{"formula": "Ba2AgAu4Sn3", "sg": "No. 115", "xc": "DFT (r2SCAN)", "D_calc [g/cm³]": 9.82}
{"formula": "Li3Pb2Lu3Te8", "sg": "No. 166", "xc": "r2SCAN+rVV10", "D_calc [g/cm³]": 6.90, "atomisation energy per atom [eV atom⁻¹]": 3.98}